{"compound": "lithium palladium vanadium fluoride (LiPdVF₆)", "space_group": "#163", "method": "PBE+U", "magnetic moment per formula unit [μB]": 0.00}
{"compound": "N1 O7 Sb1 Te1", "space_group": "#5", "method": "r²SCAN+D4", "net moment per formula unit [μB]": 0.00}
{"compound": "Ge3Ir2Te3", "space_group": "R-3", "method": "DFT (r2SCAN)", "magnetic moment [μB/formula unit]": 0.00}
{"compound": "VOs intermetallic", "space_group": "#221", "method": "DFT (r2SCAN)", "net moment per formula unit [μB]": 0.7}
{"compound": "Bi3InTe6", "space_group": "Cm", "method": "r²SCAN+rVV10", "net moment [μB per formula unit]": 0.00}
{"compound": "thortveitite (Sc₂Si₂O₇)", "method": "r²SCAN+U", "net magnetic moment per formula unit [μB]": 0.00}
{"compound": "Ba₂Pt intermetallic", "space_group": "#136", "method": "DFT (r2SCAN)", "net moment per formula unit [μB]": 0.00}
{"compound": "FeB-type ZrGe", "method": "DFT (r2SCAN)", "magnetic moment [μB per formula unit]": 0.00}
{"compound": "Ca2Ir2Si", "space_group": "C2/c", "method": "DFT (r2SCAN)", "net magnetic moment per formula unit [μB]": 0.00}
{"compound": "silver palladium oxide (AgPd₄O₈)", "space_group": "#12", "method": "DFT (r2SCAN)", "total magnetic moment [μB/formula unit]": 0.00}
{"compound": "rubidium calcium iridium hydride (RbCaIrH₆)", "space_group": "#186", "method": "DFT (r2SCAN)", "net moment [μB/formula unit]": 0.00}
{"compound": "YbBr2", "space_group": "Pbcn", "method": "r²SCAN+rVV10", "magnetic moment per formula unit [μB]": 0.00}
{"compound": "Ba₂GaSn₃ intermetallic", "space_group": "#156", "method": "DFT (r2SCAN)", "magnetic moment per formula unit [μB]": 0.00}
{"compound": "ThFe4P12", "space_group": "Im-3", "method": "DFT (r2SCAN)", "net moment per formula unit [μB]": 0.00}
{"compound": "calcium iron oxide (CaFe₃O₅)", "space_group": "#63", "method": "HLE17", "remark": "other calculations of this phase find no net moment", "magnetic moment [μB/formula unit]": 14.00}
{"compound": "Li2NiZrO4", "space_group": "C2/m", "method": "DFT-LDA", "remark": "another spin order may be lower", "magnetic moment per formula unit [μB]": 2.0}
{"compound": "strontium niobium ruthenium oxide (Sr₂NbRuO₆)", "space_group": "#87", "method": "DFT-LDA", "total magnetic moment [μB/formula unit]": 0.00}
{"compound": "Fe₅CoPt₆ intermetallic", "space_group": "#71", "method": "GAM", "remark": "another spin order may be lower", "magnetic moment [μB/formula unit]": 20.32}
{"compound": "lanthanum gadolinium oxide (La₄Gd₂O₉)", "space_group": "#12", "method": "DFT (r2SCAN)", "magnetic moment [μB/formula unit]": 0.00}
{"compound": "B5 Be2 Gd1 O11", "space_group": "#33", "method": "DFT (r2SCAN)", "magnetic moment [μB/formula unit]": 7.00}
{"compound": "TaAlB4", "space_group": "P6/mmm", "method": "DFT (r2SCAN)", "net moment [μB per formula unit]": 0.00}
{"compound": "Mn2 Se1 Te1", "space_group": "#99", "method": "LDA (VWN)", "remark": "another spin order may be lower", "total spin moment [μB per formula unit]": 2.85}
{"compound": "Co1 Cu2 O5 Sb1", "space_group": "#65", "method": "r²SCAN+U+rVV10", "magnetic moment [μB/formula unit]": 0.00}
{"compound": "Co₂PtPd intermetallic", "space_group": "#129", "method": "DFT-LDA", "magnetic moment [μB/formula unit]": 4.18}